Simulation summary

FeLa4Sb2S10 [Pbcm]
functional: r²SCAN0
conventional cell volume: 1550 Å³
number of atoms in the cell: 68
volume per atom: 22.80 Å³

Hg2CdS3 [Cm]
functional: Stillinger-Weber (force field)
cell volume V: 600.8 Å³
number of atoms in the cell: 24

WGeO4 [I-4m2]
functional: PET-OMAD-S (machine-learned potential)
cell volume: 165.5 Å³
number of formula units Z: 2

AlCuPt2 [P2/m]
functional: PBEsol
unit cell volume (Z = 1): 55.95 Å³

ordered Hf0.25Zr0.75Se2 [P-3m1]
functional: PBE+D3(BJ)
unit cell volume: 292.1 Å³
number of atoms in the cell: 12

GeSi3O8 [C2]
functional: PBEsol
conventional cell volume: 352.7 Å³
number of formula units Z: 2

TaFe2Ca2N5 [P21/c]
functional: r²SCAN
unit cell volume: 560.8 Å³
number of formula units Z: 4
volume per atom: 14.02 Å³

Na [P63/mmc]
functional: PBE
volume of the unit cell (2 atoms): 73.63 Å³
volume per atom: 36.81 Å³

CaBe2P2 [P-3m1]
functional: PET-OMat-S (machine-learned potential)
volume of the unit cell: 80.32 Å³
number of atoms in the cell: 5

Al2InCo6Fe3 [Immm]
functional: MACE-MPA-0 (machine-learned potential)
unit-cell volume: 293.3 Å³
number of formula units Z: 2
volume per atom: 12.22 Å³

theta-CuAl2
functional: PBEsol
conventional cell volume: 174.6 Å³
number of atoms in the cell: 12

AlRe2W [P63/mmc]
functional: r²SCAN
volume of the conventional unit cell (8 atoms): 119.8 Å³